DFT results

[HSE] monoclinic ZrAuGa in C2/m, No. 12: unit cell volume = 219.5 Å³, number of formula units Z = 4
[r²SCAN] tetragonal LuPb in I4_1/amd, No. 141: unit cell volume (Z = 4) = 212.8 Å³, volume per atom = 26.60 Å³